## TlBe2CrF8 in R-3, no. 148
r2SCAN+U results
Curie temperature: 0.75 K
magnetic transition temperature from mean-field theory (MFT): 1.6 K
ΘCW: 1.6 K
energy width of the spin-wave spectrum: 0.40 meV

## Sr2Pd3PtBi4 in P-4m2
r2SCAN+rVV10 results
plasma frequency: 3.90 eV
r.m.s. Fermi speed: 5.55 ×10⁵ m/s
ρλ: 20.2 ×10⁻¹⁶ Ω m²
lowest plasma frequency ωp: 1.84 eV
Drude plasma energy (maximum over directions): 4.60 eV
ρλ along the most favorable axis: 15.0 ×10⁻¹⁶ Ω m²

## calcium gadolinium oxoborate in Cm, no. 8
r²SCAN results
E_above_hull: 0.0 meV atom⁻¹
E_coh per atom: 6.51 eV/atom
D_calc: 3.76 g cm⁻³
measured: density = 3.736 g/cm³ (single crystal, calculated from X-ray cell)

## Ni2CoSe2 in Ibam, no. 72
r²SCAN results
electronic density of states at the Fermi level N(EF): 0.36 per eV per atom

## CsAg3Se2 in C2/m, no. 12, mobile electrons
r2SCAN+SOC results
remark: The undoped crystal's own electrons and holes change the coefficient by 10 μV/K or more up to 10¹⁸ per cm³ at 600 K and up to 10¹⁹ at 900 K, and the second set's often at heavier doping and lower temperature too. Those values hang on the gap, and on giving electrons and holes the same relaxation time. r2SCAN usually makes a gap too narrow. HSE06 gives these bands a gap of 0.94 eV
900 K Seebeck coefficient when doped to 1e+19 carriers per cubic centimeter: -237 uV/K

## Ni2InO4 in Fd-3m, no. 227
r2SCAN+U results
ε2^inter(3 eV): 0.52
ε2^inter(5 eV): 3.7

## ZnSn3(P2O7)2 in P2_1/c, no. 14
r²SCAN results
electron effective mass along a: 1.5 m0
b-axis electron effective mass: 1.9 m0
me* (⊥ ab): 35 m0

## La3CSe2 in C2/c, no. 15
r2SCAN+rVV10 results
absorption cross section per unit volume of a small sphere in water from 400 to 700 nm: 12 μm²/μm³
absorption cross section per unit volume of a small sphere in water from 700 to 1350 nm: 12 μm²/μm³

## CaGa2SnO6 in R3, no. 146
r²SCAN results
Vzz(Ca): 3.68 ×10²¹ V/m²
electric field gradient asymmetry η at the calcium nucleus: 0.00
Ca quadrupolar coupling magnitude: 3.63 MHz
highest ν_NQR(Ca): 0.779 MHz
Vzz(Sn): 3.84 ×10²¹ V/m²
electric field gradient asymmetry η at the tin nucleus: 0.00

## Mg8Pt2Bi3 in Cmmm, no. 65
r²SCAN results
calculated energy gap: 0.00 eV

## Ga3Ge2 in R-3m, no. 166
PBEsol results
D_calc: 6.214 g cm⁻³
average distance from each atom to its closest neighbor: 2.647 angstrom
cell length a: 3.698 angstrom
c lattice constant: 24.00 angstrom
avg. NN distance at the Ge site (6 neighbors): 2.634 angstrom

## SnCdS2 in P3m1, no. 156, in the unit cell of SnHgS2
HSE06 results
remark: doubtful: it relaxed to a cell whose proportions differ from the given one's by over 8%
lowest zone-centre optic mode frequency (negative when imaginary): 15.41 cm⁻¹